Simulation summary

According to r²SCAN+U, cubic ZnMnFe4O8 (zinc manganese iron oxide) (space group F-43m, cubic) has a vibrational Helmholtz free energy at 50 K of 65 meV atom⁻¹, a vibrational Helmholtz free energy at 100 K of 64 meV atom⁻¹, a vibrational Helmholtz free energy at 200 K of 56 meV atom⁻¹, a vibrational Helmholtz free energy at 298 K of 41 meV atom⁻¹, a vibrational Helmholtz free energy at 600 K of -42 meV atom⁻¹ and a vibrational Helmholtz free energy at 1000 K of -207 meV atom⁻¹.
According to PBEsol, tetragonal intermetallic Rh3CuAl2 (space group P4/mmm, tetragonal) has a lowest q = 0 optical phonon frequency ν_opt (minus sign if imaginary) of 116.5 cm⁻¹, a phonon contribution to the basal-plane electrical resistivity at room temperature of 7.748 μΩ-cm, a phonon-induced electrical resistivity in the c direction at room temperature of 11.99 μΩ-cm, an e-ph coupling constant of 0.191 and an electronic MFP λ_e (T = 300 K) of 15.10 nm.
At the a dielectric-dependent hybrid with spin–orbit coupling level, β-Al1.25Ga0.75O3/β-Al1.5Ga0.5O3 on β-Al0.25Ga1.75O3(010) shows a conduction band discontinuity ΔE_c (positive if higher in the second layer) of 0.179 eV, a calculated band gap of the first layer of 6.448 eV and a calculated band gap of the second layer of 6.705 eV.
According to r²SCAN, monoclinic Eu2YbTaO6 (europium ytterbium tantalum oxide) (space group C2/m, monoclinic) has a calculated bandgap of 0.00 eV.